compound & symmetry & method & electrons' distance to the next band at their edge [eV] & holes' least distance to the next band, among the states near their edge [eV] & hole mass in the lightest direction [mₑ] & distance from the holes' edge to the other spin's [eV] & holes' distance to the next band at their edge [eV] \\
\hline
Ca2(O2)F2 & C2/m & r2SCAN+rVV10 & 2.16 & 0.07 & 3.98 & 0.00 & 0.13 \\